Co$_{2}$PdNi (Pmmm)
functional: SevenNet-0 (machine-learned potential)
conventional cell volume (Z = 1): 48.60 Å³

Pb$_{2}$STe (C2/m)
functional: PET-OMat-S (machine-learned potential)
conventional cell volume: 748.3 Å³
number of formula units Z: 6

alpha-Zn$_{2}$SiO$_{4}$
functional: HSEsol
conventional cell volume (hexagonal axes): 1538 Å³
number of atoms in the cell: 126

half-Heusler MgAgSb
functional: DFT-PBEsol
conventional cell volume (12 atoms): 270.8 Å³

EuMg$_{6}$In$_{2}$ (P4/mmm)
functional: DFT (r2SCAN)
conventional cell volume (Z = 1): 225.4 Å³

L12 Ni$_{3}$Ga
functional: DFT (LDA)
conventional cell volume: 42.49 Å³
number of formula units Z: 1

Be$_{3}$ZnTeS$_{3}$ (R3m)
functional: hybrid DFT (HSE06)
conventional cell volume (hexagonal axes, 24 atoms): 421.0 Å³

BaPtPb$_{3}$ (I4mm)
functional: DFT-PBEsol
conventional cell volume (Z = 2): 292.1 Å³

V$_{2}$MnRu$_{3}$ (P4/mmm)
functional: PET-OMat-S (machine-learned potential)
remark: not the ground state
conventional cell volume (Z = 1): 82.12 Å³

V$_{2}$O$_{5}$ (C2/m)
functional: PET-MAD-S 1.6+D3(BJ) (machine-learned potential)
conventional cell volume (14 atoms): 175.5 Å³
volume per atom: 12.53 Å³

CdHg$_{3}$Se$_{4}$ (Pm$\bar{3}$m)
functional: SevenNet-0 (machine-learned potential)
conventional cell volume: 196.9 Å³
number of formula units Z: 1

ZrMnCoIr (F$\bar{4}$3m)
functional: DFT (r2SCAN)
conventional cell volume: 245.9 Å³
number of formula units Z: 4
volume per atom: 15.37 Å³

ordered Sn$_{0.25}$Ge$_{0.75}$O$_{2}$ (P2/m)
functional: DFT (r2SCAN)
conventional cell volume (12 atoms): 119.7 Å³

NaB$_{3}$O$_{5}$ (Cc)
functional: DFT-PBE
conventional cell volume (36 atoms): 478.4 Å³

RbCuSb$_{2}$Te$_{4}$ (P2/m)
functional: r²SCAN+rVV10
conventional cell volume (16 atoms): 525.0 Å³
volume per atom: 32.81 Å³

TiPdAl5 (P4/mmm)
functional: DFT (r2SCAN)
conventional cell volume: 113.8 Å³
number of formula units Z: 1

trigonal HfZrSnO6 (P3m1, no. 156)
functional: MACE-MPA-0 (machine-learned potential)
conventional cell volume: 100.4 Å³
number of atoms in the cell: 9

TaNbMoC3 (Imm2)
functional: DFT-PBEsol
conventional cell volume: 128.6 Å³
number of formula units Z: 2

IrAgNi$_{2}$Al$_{4}$ (R$\bar{3}$m)
functional: PET-OMat-S (machine-learned potential)
conventional cell volume (hexagonal axes, 24 atoms): 326.1 Å³
volume per atom: 13.59 Å³

CoGa$_{2}$ (P4/mmm)
functional: r²SCAN+rVV10
conventional cell volume (3 atoms): 43.38 Å³

L12 LaTl$_{3}$ (Pm$\bar{3}$m)
functional: DFT (r2SCAN)
conventional cell volume: 114.3 Å³
number of atoms in the cell: 4

Ni$_{3}$F$_{8}$ (P2)
functional: r²SCAN+U
conventional cell volume (11 atoms): 125.7 Å³

Cd$_{4}$SeTe$_{3}$ (R3m)
functional: SevenNet-0 (machine-learned potential)
conventional cell volume (hexagonal axes): 835.0 Å³
number of formula units Z: 3
volume per atom: 34.79 Å³

Fe$_{3}$WCo$_{2}$Ni$_{2}$ (Cmm2)
functional: MACE-MPA-0 (machine-learned potential)
conventional cell volume (Z = 2): 187.3 Å³
volume per atom: 11.70 Å³

K$_{2}$GeSeTe (P2$_{1}$/m)
functional: BEEF-vdW
conventional cell volume (10 atoms): 391.3 Å³
volume per atom: 39.13 Å³

Rb$_{2}$InNiF$_{6}$ (Fm$\bar{3}$m)
functional: PBE+U
conventional cell volume: 663.6 Å³
number of atoms in the cell: 40
volume per atom: 16.59 Å³

ordered Sr$_{0.5}$Ca$_{0.5}$AuIn$_{2}$ (Amm2)
functional: DFT (r2SCAN)
conventional cell volume (16 atoms): 392.8 Å³

Ga$_{3}$BiO$_{7}$ (R3m)
functional: SevenNet-0 (machine-learned potential)
conventional cell volume (hexagonal axes, Z = 3): 427.7 Å³

MoNiSi$_{2}$ (P4/nmm)
functional: DFT-PBEsol
conventional cell volume (Z = 2): 102.5 Å³
volume per atom: 12.81 Å³

Ti$_{5}$Cr (P$\bar{6}$2m)
functional: DFT-PBEsol
conventional cell volume: 94.95 Å³
number of formula units Z: 1

GaSc$_{2}$N$_{3}$ (P$\bar{3}$m1)
functional: DFT-PBE
conventional cell volume: 65.35 Å³
number of formula units Z: 1

LaYAu (P4/nmm)
functional: DFT (r2SCAN)
conventional cell volume (6 atoms): 178.6 Å³